{"compound": "In₂Mo₃N₆Zn", "space_group": "R3m, No. 160", "method": "r²SCAN+rVV10", "enthalpy of formation [eV/atom]": -0.37}